## IrZnIn (Pmmm)
r²SCAN results
unit cell volume: 57.00 Å³
number of atoms in the cell: 3

## Cu₃Si (#59)
PET-MAD-S 1.6 (machine-learned potential) results
unit cell volume (Z = 2): 92.79 Å³

## Zr₂Ni₃As₂Te (#119)
r²SCAN results
cell volume V (Z = 2): 298.7 Å³

## WPt (P4/mmm)
PET-OMat-S (machine-learned potential) results
conventional cell volume (2 atoms): 31.18 Å³

## Al₅As₃Sb₂ (#44)
r²SCAN results
remark: doubtful: two programs disagree under PBEsol
cell volume: 506.9 Å³
number of formula units Z: 2

## Zr₂PdSi₂ (#12)
HSE12 results
unit-cell volume (Z = 2): 168.2 Å³

## NiRu2Al3 (P-3m1)
PET-OMat-S (machine-learned potential) results
volume of the conventional unit cell: 78.01 Å³
number of formula units Z: 1

## double perovskite Cs₂NaInF₆
MACE-MPA-0 (machine-learned potential) results
cell volume V: 743.5 Å³
number of formula units Z: 4